Crystal & Space group & Theory & CIELAB lightness L* & CIELAB a* & Color parameter b* & CIELAB chroma \\
\hline
Ba2ZnSn2 & No. 12 & r2SCAN meta-GGA & 78 & 0.00 & 0.00 & 0.00 \\
Ni2AuAl2 & P4/mbm & r2SCAN meta-GGA & 79 & -1 & 0.00 & 1 \\
Ti4CuO2 & Cmcm & r2SCAN meta-GGA & 79 & -1 & 1 & 1 \\
Nb6RhPd & No. 139 & r2SCAN meta-GGA & 86 & -3 & 8 & 8 \\
ε-Cu3Sn & No. 63 & r2SCAN meta-GGA & 79 & -3 & -5 & 6 \\
InHF & C2/m & r2SCAN+rVV10 & 65 & 2 & -5 & 6 \\
SrPdIn & No. 57 & r2SCAN meta-GGA & 84 & -3 & 7 & 8 \\
YSc6S8 & No. 225 & r2SCAN meta-GGA & 51 & 50 & 22 & 55 \\
YNiGa5 & No. 123 & r2SCAN meta-GGA & 82 & -2 & -2 & 2 \\
Sr2Ni2Zn3 & C2/m & r2SCAN meta-GGA & 78 & 2 & 5 & 5 \\
Mg3Ag4Al4 & No. 71 & r2SCAN meta-GGA & 88 & 0.00 & 3 & 3 \\
Y3Ru2Ge4 & No. 12 & r2SCAN meta-GGA & 73 & 0.00 & 1 & 1 \\
LaRhAu & No. 14 & r2SCAN meta-GGA & 77 & 0.00 & 3 & 3 \\
Ag2Zn8Ga & No. 12 & r2SCAN meta-GGA & 93 & 0.00 & 3 & 3 \\
V3Cr2Pd & No. 123 & r2SCAN meta-GGA & 79 & 0.00 & -3 & 3 \\
In15GaSn4 & P4/mmm & r2SCAN meta-GGA & 95 & 0.00 & 0.00 & 0.00 \\
Ba2MgIn & No. 225 & r2SCAN meta-GGA & 84 & -3 & 2 & 3 \\
Ca3Ni2Ge7 & No. 65 & r2SCAN meta-GGA & 78 & 5 & 4 & 7 \\
La2Ir2In & Immm & r2SCAN meta-GGA & 73 & 3 & -4 & 5 \\
Sr2PtAg3Sn4 & No. 115 & r2SCAN meta-GGA & 76 & 11 & 8 & 14 \\
ordered Ba0.5Sr0.5Ge2 & No. 71 & r2SCAN meta-GGA & 67 & 3 & -9 & 9 \\
Mg2NiPd & P4/mmm & r2SCAN meta-GGA & 82 & 1 & 0.00 & 1 \\
Tm5Si2Sb2 & Cmce & r2SCAN meta-GGA & 73 & -2 & 7 & 7 \\
Ba3PdGa3 & No. 63 & r2SCAN meta-GGA & 75 & -2 & 2 & 3 \\